DFT results

Crystal & Space group & Theory & Remark & Result \\
\hline
K3CuCl5 & Ibam & r²SCAN+rVV10 & - & conventional cell volume 959.0 Å³; number of formula units Z 4 \\
Fe3Rh & Pmmn & r2SCAN & doubtful: it relaxed to a cell whose proportions differ from the given one's by over 8% & conventional cell volume 102.9 Å³; number of formula units Z 2 \\
Se8Ti3Zr & Cm & PBEsol & - & conventional cell volume 491.5 Å³; number of atoms in the cell 24 \\
H2S2Sr & P-3m1 & r²SCAN+rVV10 & - & conventional cell volume (5 atoms) 108.0 Å³ \\
Co2NiSiW2 & Cmcm & r2SCAN & - & conventional cell volume (Z = 4) 289.4 Å³; volume per atom 12.06 Å³ \\
C2PbSeZr4 & P-6m2 & HSE06 & - & conventional cell volume (8 atoms) 138.7 Å³; volume per atom 17.34 Å³ \\
B4Fe4Nd & P42/n & r2SCAN & - & conventional cell volume 195.5 Å³; number of atoms in the cell 18; volume per atom 10.86 Å³ \\
Sr2IrZn & Cm & HSE06 & - & conventional cell volume 265.3 Å³; number of atoms in the cell 8 \\
CaCuO2 & P4/mmm & PBE & - & conventional cell volume (4 atoms) 48.51 Å³ \\
GeO2 & I-43m & HSE06 & - & conventional cell volume (Z = 12) 740.9 Å³ \\
B2 HfCo & Pm-3m & HSE06+D3 & - & conventional cell volume 31.54 Å³; number of atoms in the cell 2 \\
Ba16Bi7In7O48RaU & P1 & r²SCANh & - & conventional cell volume (80 atoms) 1238 Å³; volume per atom 15.48 Å³ \\
zinc-blende BP & - & r2SCAN & - & conventional cell volume 93.36 Å³; number of formula units Z 4; volume per atom 11.67 Å³ \\
CdCuSi & F-43m & LDA & - & conventional cell volume (12 atoms) 201.6 Å³ \\
Ge8Sn3Te12V & Cm & r²SCAN+rVV10 & - & conventional cell volume (Z = 2) 1358 Å³ \\
BiSbSeTe2 & R3m & PET-OMat-S+D3(BJ) (machine-learned potential) & - & conventional cell volume (hexagonal axes) 459.1 Å³; number of formula units Z 3 \\
AgGaSe2 & P3m1 & rev-vdW-DF2 & - & conventional cell volume 88.29 Å³; number of atoms in the cell 4 \\
Cu2Al2SeTe3 & C2 & HSE06 & - & conventional cell volume 418.4 Å³; number of formula units Z 2; volume per atom 26.15 Å³ \\
Mo3Ru4Ti & I4/mmm & r²SCAN+rVV10+SOC & - & conventional cell volume 233.3 Å³; number of formula units Z 2 \\
FeTe & Cmcm & PBEsol & - & conventional cell volume (8 atoms) 133.7 Å³ \\
SeO2 & P42/mbc & r²SCAN+D3(BJ) & - & conventional cell volume 351.9 Å³; number of formula units Z 8 \\
MgSn4Se5 & R-3m & r2SCAN & - & conventional cell volume (hexagonal axes) 782.0 Å³; number of formula units Z 3 \\
BrCa2O4V & Pbcm & r2SCAN & - & conventional cell volume (Z = 4) 503.4 Å³; volume per atom 15.73 Å³ \\
CuNbSe2 & P63mc & HISS & - & conventional cell volume 148.9 Å³; number of atoms in the cell 8 \\